r2SCAN gives Y2Ga3Al (Cm) an imaginary dielectric function ε_2 (interband only) at 0.5 eV of 55, an imaginary dielectric function ε_2 (interband only) at 0.75 eV of 38, an imaginary dielectric function ε_2 (interband only) at 1 eV of 29, an imaginary dielectric function ε_2 (interband only) at 1.25 eV of 24, an imaginary dielectric function ε_2 (interband only) at 1.5 eV of 22 and an imaginary dielectric function ε_2 (interband only) at 2 eV of 20. r2SCAN predicts that rhombohedral MgZn2Rh3O8 (R-3m) has a Zn–O nearest-neighbor distance of 1.96 angstrom, a Rh–O nearest-neighbor distance of 2.02 angstrom and a Mg–O nearest-neighbor distance of 2.06 angstrom. r2SCAN predicts that monoclinic Li4Cu3O6 (Cm) has a density of states at the Fermi energy of 0.16 per eV per atom. LDA gives monoclinic ordered CdBr0.75Cl1.25 (Pm) a ΔH_f of -1.42 eV/atom. r2SCAN gives the (100) surface of Cu27Se16 (P2) an E_surf of 0.36 J m-2. r2SCAN gives orthorhombic Mn5Co (Cmmm) a fractional change in magnetic moment per fractional change in volume of 0.65 and an incompressibility K of 96.2 GPa. r2SCAN predicts that tetragonal TaMo4C (P4/nmm) has a ΔH_f of -0.24 eV/atom. r2SCAN predicts that orthorhombic Rh5Ir6Cu (Immm) has a partial DOS of Rh 4d states at E_F per eV and Rh atom of 1.28, a partial DOS of Ir 5d states at E_F per eV and Ir atom of 1.11 and a partial DOS of Cu 3d states at E_F per eV and Cu atom of 0.47. r2SCAN gives CaSO4 (P6422) a shear elastic modulus of 37.4 GPa, an elastic modulus of 94.4 GPa, a Poisson's ratio of 0.26, a density ρ of 2.55 g cm⁻³, an incompressibility K of 65.5 GPa and an A^U of 0.14. In the lab, CaSO4 (P6422) shows a density of 2.61 g/cm³ (γ). In the lab, CaSO4 (anhydrite, Cmcm) shows a shear modulus of 33.6 GPa (isotropic polycrystal average), a Young's modulus of 87 GPa, a Poisson's ratio of 0.27 (isotropic polycrystalline average) and a bulk modulus of 54 GPa. r2SCAN gives orthorhombic Rh2Sn (Pnma) a ΔH_f of -0.37 eV/atom. r2SCAN predicts that Ba3InAlSi2 (Imm2) has an Al–Si nearest-neighbor distance of 2.56 angstrom, an In–Si nearest-neighbor distance of 2.68 angstrom, a Ba–Al nearest-neighbor distance of 3.49 angstrom, a Ba–Si nearest-neighbor distance of 3.51 angstrom and a Ba–In nearest-neighbor distance of 3.57 angstrom. r2SCAN with HSE06 band edges predicts that the H interstitial in monoclinic Cs2C2O4 (P21/c) has a no-phonon line energy for electron trapping by the defect in charge state 0 of 3.20 eV and a lattice relaxation energy for electron capture by the 0 charge state of 3.04 eV. r2SCAN+rVV10 predicts that tetragonal ZnCN2(100)/tetragonal GeO2(101) has a shortest nearest-neighbor distance across the interface of 1.94 angstrom and an interfacial dipole energy of -2.18 eV. HSE03 predicts that the trigonal InAl3As2Sb2(11-20) surface (P3m1) (10.6 Å slab) has a surface electron affinity (EA) of 3.78 eV. r2SCAN+rVV10 predicts that Tl2CdGeTe4 (I-42m) has a mean atoms-in-molecules (AIM) basin volume for Tl of 29.1 Å^3, a mean atoms-in-molecules (AIM) basin volume for Cd of 22.1 Å^3, a mean atoms-in-molecules (AIM) basin volume for Ge of 19.4 Å^3 and a mean atoms-in-molecules (AIM) basin volume for Te of 38.4 Å^3. r2SCAN+rVV10 predicts that monoclinic CdInBiTe (P2/m) has a ΔH_f of -0.19 eV/atom.